When La3HF2Cl6 (Cm) is calculated with SevenNet-l3i5+D3(BJ) (machine-learned potential), the formation enthalpy is -2.74 eV atom⁻¹. When a slab model of the (001) surface of TiNa2O3 (about 8 Å thick, with Ag for the outermost Na) is calculated with optB86b-vdW, the CBM depth below vacuum is 3.84 eV. When lanthanum replacing strontium (La_Sr) in AlSr2GeP (P2_1/m) (site 2e at 0.23 0.25 0.96, in the growth that favours it most) is calculated with r2SCAN+rVV10 with HSE06 band edges, the formation energy with the Fermi level at midgap is 0.20 eV. We ran DFT-HSE06 on InSc3N4 (C2/m) and found that its calculated E_g is 2.04 eV. We ran DFT-PBEsol on D019 InNi3 (-1.6% uniaxial strain along [1-100]) and found that its atomic volume is 12.4 Å3/atom. We ran DFT-PBEsol on HfTiGe2O8 (I-4) and found that its lowest ω_opt(Γ) (< 0 if imaginary) is 141.2 1/cm, its mean electronic dielectric constant ε_∞ is 5.684, its static refractive index n(0) averaged over directions is 2.384 and its n_e − n_o is -0.099. When monoclinic Y2O3 (C2/m) (at 10 GPa) is calculated with WC, the calculated E_g (direct) is 4.263 eV. As measured, Y2O3 (Ia-3) at ambient pressure has a band gap of 5.6 eV (approximate value). We ran DFT-r2SCAN on ZnPd14Mg (P4/mmm) and found that its real part of the dielectric constant at a wavelength of 633 nm is -14 and its ε″(633 nm) is 19. We ran r2SCAN+rVV10 on Pd2TaSe4 (Pbam) and found that its volumetric mass density is 8.23 g/cm3, its ΔE vs. competing phases is 91 meV atom⁻¹, its cohesive energy of the solid is 4.57 eV atom⁻¹ and its density of states at the Fermi energy is 0.43 per eV per atom. We ran DFT-r2SCAN on the (130) facet of Zr6N7 (Cmcm) and found that its surface energy per unit area is 1.63 J/m^2. When Sn3HgTeSe3 (Amm2) is calculated with DFT-r2SCAN, the volumetric mass density is 6.885 g/cm3, the average nearest-neighbour interatomic distance is 2.892 Å, the lattice parameter a is 4.213 Å, the unit-cell edge length b is 12.47 Å, the c is 8.455 Å and the ⟨d⟩ from the Hg site to its 6 NNs is 3.065 Å. When Zn3GaCr8S16 (R3m) is calculated with DFT-r2SCAN, the mean Bader effective charge Q_B of Zn is 0.97 e, the mean Bader effective charge Q_B of Ga is 1.27 e, the mean Bader effective charge Q_B of Cr is 1.41 e and the mean Bader effective charge Q_B of S is -0.97 e. When bilayer TaOsTe4 is calculated with r2SCAN+rVV10, the interfacial normal stiffness is 43.4 GPa/nm, the interlayer sliding stiffness is 22.2 GPa/nm and the interlayer distance between facing atomic planes is 2.673 Å. When Zn3MgSe4 (P-43m) is calculated with DFT-r2SCAN, the dimensionless Fröhlich coupling strength for electrons is 0.467, the polaron binding energy for electrons is 15 meV, the effective mass of the electron polaron is 0.16 m_e, the hole polaron coupling constant (Froehlich alpha) is 1.07, the E_b (hole polaron) is 35 meV and the hole polaron effective mass is 1.0 m_e. When Rb2AsO3F (Pnma) is calculated with DFT-r2SCAN, the calculated lowest direct bandgap is 4.41 eV. When Pd2GeSi (Pmc2_1) is calculated with DFT-r2SCAN, the reflectance at a wavelength of 450 nm is 54 %, the reflectance at a wavelength of 550 nm is 52 %, the reflectance at a wavelength of 633 nm is 51 % and the reflectance at a wavelength of 650 nm is 51 %. We ran DFT-r2SCAN on Nb3O (R-3c) and found that its mean interband ε″ (800–2500 nm) is 46. We ran DFT-r2SCAN on the (010) surface of ZrMoO4 (Cmmm) and found that its WF is 5.07 eV. We ran r2SCAN+rVV10 on melt-quenched amorphous SiAlON (22.6 at.% Si, 16.3 at.% Al, 44 at.% O and 17.1 at.% N) (remark: a learned potential made the glass) and found that its gravimetric density is 2.870 g/cm3, its E is 142.130 GPa, its average cation CN is 4.162, its avg. bond length is 1.736 Å and its formation energy is -2.444 eV atom⁻¹. When MgNaAsO4 (I-4) is calculated with r2SCAN + SOC, the r2SCAN-calculated gap including spin-orbit effects is 4.66 eV. We ran r2SCAN+rVV10 on Mg4Te3Se (P-4m2) and found that its STH level depth is 0.72 eV and its STH binding energy is 0.01 eV. When CaCuO2 (Cmcm) is calculated with DFT-HSE06, the magnitude of the largest Cu magnetic moment within atomic spheres is 0.67 Bohr magnetons. In experiments on CaCuO2 (P4/mmm), the ordered moment is 0.51 μB (for Cu). We ran rVV10 on AuAgCl4 (C2/c) (remark: without LO-TO splitting) and found that its highest-frequency Γ mode without LO–TO splitting is 321 1/cm. When L12 InPt3 is calculated with PBEsol + SOC, the T_c assuming an effective Coulomb repulsion μ* of 0.10 is 0.32 K and the T_c assuming an effective Coulomb repulsion μ* of 0.16 is 0.00 K.